Simulation summary

DFT (r2SCAN) run on Ba3Sr2La10Al6Mo4O35 (space group Immm) finished: calculated band gap = 0.30 eV
DFT (r2SCAN) run on Zn₂La₃ (space group I4/mmm, No. 139) finished: electrons per atom (filled shells, La 5d) = 2.6, band centre from the Fermi level (filled shells, La 5d) = -1.31 eV, electrons per atom (filled shells, La 4f) = 0.1, band centre from the Fermi level (filled shells, La 4f) = -0.80 eV, electrons per atom (filled shells, Zn 3d) = 9.9, band centre from the Fermi level (filled shells, Zn 3d) = -7.16 eV